Simulation summary

Crystal & Symmetry & System & Theory & Result \\
\hline
Zr$_3$Ni$_3$InSb$_2$ & Imm2, orthorhombic & point defect $\mathrm{H_{i}}$ & r2SCAN & single-atom hydrogen binding energy in the host -0.37 eV; ΔV$_{rel}$(H_i) 1.8 Å3; Δμ$_{tot}$ of the cell upon incorporation of a single H atom 0.00 μB \\
Lu$_2$NiSb$_2$ & P$\bar{4}$m2, tetragonal & point defect $\mathrm{H_{i}}$ & r2SCAN & single-atom hydrogen binding energy in the host -0.46 eV; ΔV$_{rel}$(H_i) 0.4 Å3 \\